{"formula": "InAlAs (In content 81.25%)/ZnSTe (Te content 75%) heterojunction on a (110) InP substrate", "xc": "HSE06 + SOC", "valence band step from ZnS0.25Te0.75 to In0.8125Al0.1875As [eV]": 0.262, "theoretical band gap of In0.8125Al0.1875As [eV]": 0.773, "theoretical band gap of ZnS0.25Te0.75 [eV]": 1.804}
{"formula": "InP/MgSe heterojunction on a (110) InP substrate", "xc": "HSE06 + SOC", "valence band step from MgSe to InP [eV]": 1.40, "theoretical band gap of InP [eV]": 1.38, "theoretical band gap of MgSe [eV]": 3.53}
{"formula": "SrHfO3/LaAl0.5Y0.5O3 heterojunction on a (001) LaAl0.5Y0.5O3 substrate", "xc": "a dielectric-dependent hybrid + SOC", "valence band step from LaAl0.5Y0.5O3 to SrHfO3 [eV]": -0.352, "theoretical band gap of SrHfO3 [eV]": 6.319, "theoretical band gap of LaAl0.5Y0.5O3 [eV]": 6.715}
{"formula": "β-Al1.5In0.25Ga0.25O3/β-AlGaO3 heterojunction on a (010) β-Al1.5In0.25Ga0.25O3 substrate", "xc": "a dielectric-dependent hybrid + SOC", "remark": "this method failed a lab check: barrier for holes", "valence band step from β-AlGaO3 to β-Al1.5In0.25Ga0.25O3 [eV]": -0.179}